r2SCAN with HSE06's shift gives amorphous Ti64Zr36 oxide (remark: a learned potential made the glass) a calculated Tauc gap of 4.119 eV and a refractive index (633 nm) of 2.349. r²SCAN predicts that CaZr(SO4)3 (R3c) has a Kurtz–Perry effective second-harmonic generation coefficient dKP of 0.88 pm/V, a largest nonlinear optical coefficient d with fundamental and second harmonic polarised in the same direction of 1.31 pm/V and a Miller's rule coefficient Δ of 0.275 pm/V. v2-sregTM predicts that Ta6PtAl (Pm-3) (cell parameters taken from V6PtAl) has a N(E) within ~0.2 eV of EF of 1.091 states/eV per atom. r2SCAN+rVV10 predicts that CsCe2US8 (P-1) has a U 5f electron count per atom (filled states) of 2.8, a VBM-referenced center of mass of the occupied U 5f partial DOS of -0.93 eV, a S 3p electron count per atom (filled states) of 4.4 and a VBM-referenced center of mass of the occupied S 3p partial DOS of -2.20 eV. HISS predicts that a neutral copper vacancy (V_{Cu}) in CaRhCu4 (F-43m) (supercell size: 24 atoms) has a N(E) within ~0.4 eV of EF of 0.284 states/eV per atom. r²SCAN gives La4AuAl (P21/m) a bare intraband plasma frequency ħω_p of 2.42 eV, a minimum unscreened plasma energy over polarizations of 2.31 eV, an energy of the lowest-lying plasmon of 11.50 eV, a −ε1/ε2 at 633 nm of 0.43, an αs (opaque sample) of 35 % and a visible light transmittance of a 10 nm film of 23 %. r2SCAN+U predicts that Mg2VWO6 (P1) has a vanadium site moment of 1.54 Bohr magnetons and a tungsten site moment of 0.44 Bohr magnetons. r²SCAN gives CaIrSn (Pnma) a plasma energy ħω_p of 3.95 eV, a Fermi velocity vF (rms) of 4.97 ×10⁵ m/s, a ρ·λ of 16.4 ×10⁻¹⁶ Ω m², a lowest plasma frequency ωp of 3.23 eV, a max. plasma freq. of 4.82 eV and a ρ × λ (best axis) of 11.1 ×10⁻¹⁶ Ω m².